{"formula": "Pr3Co2Sn7", "sg": "Cmmm, No. 65", "xc": "r2SCAN meta-GGA", "remark": "4f moments left out", "net moment [μB/formula unit]": 0.00}
{"formula": "RuV2O7", "sg": "Fmmm, No. 69", "xc": "r2SCAN+rVV10", "net moment per formula unit [μB]": 0.00}
{"formula": "FeNi3Pt", "sg": "P-1, No. 2", "xc": "r2SCAN meta-GGA", "net moment per formula unit [μB]": 5.65}
{"formula": "Pd2Te2I", "sg": "Cmmm", "xc": "r2SCAN+rVV10", "magnetic moment [μB/formula unit]": 0.00}
{"formula": "Na2Ba2La4O9", "sg": "R-3m, No. 166", "xc": "r2SCAN meta-GGA", "total spin moment per formula unit [μB]": 0.00}
{"formula": "Rh3IrO6", "sg": "R3, No. 146", "xc": "r2SCAN meta-GGA", "net moment per formula unit [μB]": 0.00}
{"formula": "Cs2AgCuF8", "sg": "Immm, No. 71", "xc": "r2SCAN+rVV10", "magnetic moment [μB per formula unit]": 0.00}
{"formula": "Na2TlNpBr8", "sg": "P2/m, No. 10", "xc": "r2SCAN+rVV10", "magnetic moment per formula unit [μB]": 0.00}